We ran r2SCAN on Ca2Au2Al3 (space group C2/m) and found that its mean Bader basin volume V_Bader of Ca is 14.3 Å3, its mean Bader basin volume V_Bader of Au is 35.3 Å3 and its mean Bader basin volume V_Bader of Al is 15.7 Å3.
We ran r2SCAN+rVV10 on ZnGeTeO6 (space group P4_2nm) and found that its shear modulus μ is 104 GPa and its Young's modulus is 267 GPa.
When C13H11BrN2O3S (space group P2_1) is calculated with r2SCAN+rVV10, the energy above the convex hull is 279 meV/atom, the atomization energy per atom is 4.97 eV atom⁻¹ and the crystallographic density Dx is 1.87 g cm⁻³.
When Mn(SeO3)2 (space group P2_1/c) (at 600 K) is calculated with r2SCAN+U, the κL ∥ a (within one 100 nm grain) is 5.7 W/(m·K), the κL ∥ b (within one 100 nm grain) is 2.5 W/(m·K) and the lattice thermal conductivity along the c axis within a single 100 nm grain is 4.1 W/(m·K).
We ran PBEsol on Mn2FeAl3 (space group P4/mmm) and found that its theoretical band-gap energy is 0.00 eV.
We ran r2SCAN+rVV10 on YSiTe3 (space group P-31m) (at 300 K) and found that its κ-weighted median phonon group velocity for transport along the most conductive direction is 1.5 km s⁻¹ and its κ-weighted median phonon lifetime for transport along the most conductive direction is 24 ps.
We ran r2SCAN with HSE06 band edges on GaAs(001) with a Pd overlayer (remark: this method failed a lab check: a barrier's change between two contacts on one III–V crystal; this method failed a lab check: a barrier's change between two nitrides or other such compounds on Si or Ge) and found that its n-type barrier height is 0.72 eV and its p-type barrier height is 0.51 eV. Measurements on Pd on GaAs find a Schottky barrier for electrons of 0.88 eV (single crystal, (110) face, n-type, clean surface, C/V) and a Schottky barrier for holes of 0.5 eV (single crystal, (100) face, p-type, I-V).
When MoRh5Pt2 (space group Pbam) is calculated with r2SCAN, the molybdenum electric field gradient (Vzz) is 3.54 ×10²¹ V/m², the electric field gradient asymmetry η at the molybdenum nucleus is 0.51, the Mo NQCC (absolute value) is 1.88 MHz and the max. NQR freq. (Mo) is 0.540 MHz.
When Na4SiO4 (space group P-1) is calculated with G0W0@r2SCAN, the theoretical Eg,dir − Eg (G0W0, no excitonic effects) is 0.09 eV.
We ran r2SCAN on Y4PtGa3 (space group Imm2) and found that its cell volume per atom is 23.4 Å³/atom.
When a bilayer with HfSeS on top of PdS2 is calculated with r2SCAN+rVV10 with HSE06 band edges (remark: this method failed a lab check: barrier for holes), the valence-band offset (bottom layer minus the top layer) is -0.093 eV.
When TaRh2Te6 (space group C2/m) is calculated with r2SCAN+rVV10, the mean Bader charge on rhodium atoms is -0.18 e, the mean Bader charge on tantalum atoms is 1.29 e and the mean Bader charge on tellurium atoms is -0.16 e.
When Cs2CuNbTe4 (space group Pca2_1) is calculated with r2SCAN, the crystallographic density Dx is 4.69 g cm⁻³, the energy relative to the most stable decomposition products is 22 meV/atom and the atomization energy per atom is 3.43 eV atom⁻¹.
We ran r2SCAN on ordered Zn0.5Cd0.5Se0.25S0.75 (space group P1) and found that its frequency of the lowest Γ-point optical mode (negative values denote imaginary frequencies) is 47.70 1/cm.
We ran optPBE-vdW on Zr2VCu3 (space group P4/mmm) (remark: doubtful: it includes the strain energy of another functional's geometry) and found that its formation enthalpy is 0.03 eV atom⁻¹.
We ran r2SCAN on ordered MgHf0.5Zr0.5N2 (space group P2/m) (+3.6% biaxial strain in the (010) plane) and found that its lattice parameter a is 5.630 Å, its unit-cell edge length b is 3.157 Å, its c is 5.729 Å, its crystallographic density Dx is 6.490 g cm⁻³, its mean nearest-neighbour (NN) spacing is 2.248 Å and its distance from zirconium to the closest atom in its first coordination shell is 2.232 Å.